Formula	Space group	Functional	Unit cell volume [Å³]	Number of formula units Z
InGa<sub>3</sub>Sb<sub>2</sub>As<sub>2</sub>	#38	PBE+D3(BJ)	441.4	2
MgZnO<sub>2</sub>	#115	SevenNet-l3i5+D3(BJ) (machine-learned potential)	48.17	1